Calculated properties

At the r2SCAN+rVV10 level, Rb2Te3 (Cmc2_1, no. 36) shows a ΔHf of -0.87 eV per atom.